Simulation summary

We ran r²SCAN on YZr₂Ni₉ intermetallic in P4/mmm and found that its volume is 13.2 Å3/atom. When thallium lanthanum oxide (TlLa₃O₆) in Ia-3 is calculated with r²SCAN, the volume is 17.6 Å3/atom. When YSc₂Fe intermetallic in P2₁/m is calculated with r²SCAN, the volume is 23.1 Å3/atom. We ran r²SCAN on TiGeO4 in I41/a and found that its volume is 9.5 Å3/atom.